Simulation summary

r²SCAN gives orthorhombic ScPd8Sb2 (space group Immm, no. 71) a quadrupole coupling size (Sb) of 54.5 MHz and a highest NQR line (Sb) of 15.2 MHz.
r²SCAN predicts that orthorhombic MgPd2Si2 (space group Fmmm, no. 69) has a quadrupole coupling size (Pd) of 49.3 MHz, a highest NQR line (Pd) of 14.8 MHz, a field gradient Vzz (Si) of -2.53 ×10²¹ V/m² and a field gradient's asymmetry (Si) of 0.30.
r2SCAN+rVV10 gives monoclinic LiScBr4 (space group P2/m, no. 10) a quadrupole coupling size (Sc) of 15.3 MHz and a highest NQR line (Sc) of 3.28 MHz.
r²SCAN predicts that ScNb2Al (space group P4/mmm) has a quadrupole coupling size (Nb) of 17.4 MHz, a highest NQR line (Nb) of 2.67 MHz, a field gradient Vzz (Al) of -1.26 ×10²¹ V/m², a field gradient's asymmetry (Al) of 0.00, a quadrupole coupling size (Al) of 4.47 MHz and a highest NQR line (Al) of 1.34 MHz.
r²SCAN predicts that tetragonal PdPtZn (space group I4mm, no. 107) has a quadrupole coupling size (Zn) of 4.44 MHz and a highest NQR line (Zn) of 1.33 MHz.
r2SCAN+rVV10 predicts that triclinic C18H14F4I2N2S2 (space group P-1, no. 2) has a quadrupole coupling size (S) of 27.5 MHz, a highest NQR line (S) of 14.9 MHz, a field gradient Vzz (I) of 125 ×10²¹ V/m², a field gradient's asymmetry (I) of 0.01, a quadrupole coupling size (I) of 2083 MHz and a highest NQR line (I) of 625 MHz.
r2SCAN+U predicts that orthorhombic Mn(HF2)2 (space group Fddd, no. 70) has a quadrupole coupling size (H) of 0.061 MHz, a highest NQR line (H) of 0.046 MHz, a field gradient Vzz (F) of 10.6 ×10²¹ V/m² and a field gradient's asymmetry (F) of 0.71.
r2SCAN+rVV10 gives monoclinic MnCrSe4 (space group P2/m, no. 10) a quadrupole coupling size (Cr) of 0.833 MHz and a highest NQR line (Cr) of 0.443 MHz.
r²SCAN predicts that LaYCu2Ga2 (space group P-3m1) has a quadrupole coupling size (Ga) of 38.3 MHz and a highest NQR line (Ga) of 19.2 MHz.
r2SCAN+rVV10 gives monoclinic Ga2TeSeS (space group Cc, no. 9) a quadrupole coupling size (S) of 18.0 MHz and a highest NQR line (S) of 9.04 MHz.
r²SCAN gives hexagonal ScZr5Al3 (space group P63/mcm, no. 193) a quadrupole coupling size (Al) of 2.08 MHz and a highest NQR line (Al) of 0.564 MHz.
r2SCAN+rVV10 predicts that monoclinic KI2Br6 (space group C2/c, no. 15) has a quadrupole coupling size (I) of 2042 MHz and a highest NQR line (I) of 542 MHz.